First-principles data

Q: What does DFT-LDA give for CsRb2MgCl5 [Immm]?
A: The unit cell volume (Z = 2) is 528.4 Å³.

Task: estimate the r2SCAN+rVV10 result for CsHgCl₃ [I4/mcm].
Answer: conventional cell volume 602.2 Å³ and number of formula units Z 4

Q: What does r2SCAN meta-GGA give for quaternary Heusler MnRhCoSn?
A: The cell volume is 231.2 Å³ and the number of formula units Z is 4.

Task: estimate the DFT-LDA result for Ca₃ZnCu₂O₆ [P2/m].
Answer: cell volume (12 atoms) 135.9 Å³ and volume per atom 11.33 Å³

Q: What does r2SCAN meta-GGA give for Heusler Ni₂FeSi?
A: The unit cell volume (Z = 4) is 176.5 Å³.

Task: estimate the r2SCAN meta-GGA result for NaCaAl₄ [R3m].
Answer: volume of the unit cell (hexagonal axes) 1128 Å³ and number of formula units Z 9

Task: estimate the rev-vdW-DF2 result for IrTeCl [P3m1].
Answer: cell volume (3 atoms) 70.95 Å³

Task: estimate the r2SCAN meta-GGA result for Mn₂PdCuN [P4/mmm].
Answer: conventional cell volume 61.20 Å³ and number of formula units Z 1

Task: estimate the HSE06 hybrid DFT result for In₃Al₂GaP₅Bi [Cm].
Answer: cell volume V 592.2 Å³ and number of formula units Z 2

Q: What does MACE-MPA-0 (machine-learned potential) give for CrRh₄ [I4/m]?
A: The cell volume V is 138.3 Å³ and the number of atoms in the cell is 10.

Q: What does r2SCAN+rVV10 give for PdICl [Pc]?
A: The unit cell volume (6 atoms) is 161.0 Å³.

Task: estimate the PET-OMat-S (machine-learned potential) result for Na₂LiMnF₆ [Fm-3m].
Answer: conventional cell volume (Z = 4) 484.3 Å³